With r²SCAN, we obtain for Rh₈AuB₅ [C2/m] an energy of formation of -0.28 eV/atom.
With r²SCAN, we obtain for Ca₃Ni₂P₃ [Cmcm] an interband ε2 (3 eV) of 8.4 and an interband ε2 (5 eV) of 6.5.
With r2SCAN+U, we obtain for FrRa₂Co₂F₉ [R3m] an energy above hull of 7 meV/atom, a density of 7.07 g/cm³ and a formation energy with spin-orbit coupling of -3.196 eV/atom.
With r²SCAN, we obtain for a neutral missing germanium atom (VGe) in Sc₂GeN [R3̄m] (Ge-rich) a defect formation energy of 1.79 eV.
Calculations on CrRhF₆ [R3̄] with r2SCAN+U yield a bulk modulus of 56 GPa.
Calculations on holes in the valence band of BaSrMgAs₂ [Cmc2₁] with r2SCAN + spin-orbit coupling yield a Seebeck coefficient at 900 K (doping 1e+18 per cm³) of 654 μV/K, a Seebeck coefficient at 900 K (doping 1e+19 per cm³) of 461 μV/K, a Seebeck coefficient at 900 K (doping 1e+20 per cm³) of 271 μV/K and a Seebeck coefficient at 900 K (doping 1e+21 per cm³) of 111 μV/K.
Calculations on YbNi₂H₆ [P6/mmm] with r²SCAN yield a states at the Fermi level of 0.47 per eV per atom.
Calculations on LaVON₂ [P1] with r²SCAN yield an electron density of states mass of 2.8 m_e, an effective density of conduction states at 300 K of 1.2e+20 per cm³, a distance to the next conduction band of 0.25 eV, a hole mass of 1.3 m_e, a hole density of states mass of 1.9 m_e and an effective density of valence states at 300 K of 6.4e+19 per cm³.
With r²SCAN, we obtain for Sr₂Pd₄AgIn₃ [P4̄m2] an interband ε2 (3 eV) of 6.0 and an interband ε2 (5 eV) of 3.6.
With r2SCAN shifted to the HSE06 gap, we obtain for Ba₄Ce₃O₁₀ [I4/mmm] a refractive index at 589 nm (across c) of 2.04 and a refractive index at 589 nm (along c) of 2.07.
Calculations on BiIn4Te3 [I4/mmm] with r2SCAN+rVV10 yield a shear modulus of 22 GPa and a Young's modulus of 58 GPa.
Calculations on GaAl₃N₃Sb [Cm] with GGA-PBEsol yield a density of states within about 0.2 eV of the Fermi level of 0.266 states/eV per atom.
Calculations on CsKMoSe₄ [P2₁/m] with r2SCAN+rVV10 shifted to the HSE06 gap yield a computed onset above band gap of 0.09 eV, an onset of direct absorption at 10 per μm of 2.11 eV, a direct absorption at 589 nm of 10 per μm and an efficiency of an ideal solar cell 0.5 μm thick by direct absorption of 24.5 %.
With PBEsol+U, we obtain for CuFeP₂O₇ [P1] a strongest infrared line of 1009 cm-1, a strongest infrared line's intensity of 2352 km/mol, a total infrared intensity of 11463 km/mol and a highest polar longitudinal frequency of 1186 cm-1.
Calculations on ordered Hf₀.₇₅Zr₀.₂₅S₂ [R3̄m] with SCAN yield a computed band gap of 1.31 eV.
With r²SCAN, we obtain for MnFeAl₁₂ [Amm2] a field gradient Vzz (Mn) of 1.26 ×10²¹ V/m², a field gradient's asymmetry (Mn) of 0.44, a quadrupole coupling size (Mn) of 10.0 MHz, a highest NQR line (Mn) of 2.91 MHz, a field gradient Vzz (Fe) of 1.54 ×10²¹ V/m² and a field gradient's asymmetry (Fe) of 0.74.
Calculations on WIrPt [Imm2] with r²SCAN (remark: metallic, and in good metals electrons carry most of the heat) yield a bulk over shear modulus of 1.96, a longitudinal sound speed of 5.14 km/s, a transverse sound speed of 2.84 km/s, a mean sound speed of 3.16 km/s, a Debye temperature of 382 K and a minimum lattice thermal conductivity of 0.99 W/(m K).
With r2SCAN+rVV10, we obtain for an YN (100)/Ge (111) junction, fit 2 a work of separation of 1.25 J/m² and a shortest distance across of 1.97 Å.
Calculations on BaSrSnGe [Amm2] with r²SCAN yield a states at Fermi level with spin-orbit coupling of 0.29 per eV per atom.
Calculations on scheelite-type ScVO4 [I41/a] with r²SCAN yield a net moment of 0.00 μB/atom.
With r²SCAN, we obtain for an isolated Ge solute atom in Sc₈C₄N [R3̄m] (remark: it replaces N) a heat of solution at saturation of 1.56 eV and a change of volume of 24.1 Å³ per solute atom.
Calculations on LaIn₃Bi₂ [C2/c] with r²SCAN yield a computed band gap of 0.00 eV.
Calculations on AcMnO₂S [Cmcm] with r²SCAN yield a net moment of 0.00 μB/atom.
With PBEsol+DMFT, we obtain for TiWCr₂ [Fm3̄m] a largest lasting moment of a d shell in the paramagnet of 0.314 μB, a largest instantaneous moment of a d shell of 1.958 μB and a mass enhancement of the quasiparticles of 1.277.